cubic TiN(100)/orthorhombic BaMgF4(010) interface / r²SCAN+rVV10 (remark: this method failed a lab check: work of separation) / work of separation: 0.706 J/m²